crystal  symmetry  method  result
Ni5SnAs2 (nickel tin arsenide)  No. 71  r²SCAN  cell volume V (Z = 2) 214.4 Å³
CsMgAlF6 (cesium magnesium aluminum fluoride)  No. 74  r2SCAN0  volume of the unit cell 499.0 Å³; number of formula units Z 4
C16 Zr2Ni  -  B3LYP  volume of the unit cell 225.5 Å³; number of formula units Z 4; volume per atom 18.79 Å³
Mo6C5  C2/m  LAK  conventional cell volume (Z = 2) 257.2 Å³; volume per atom 11.69 Å³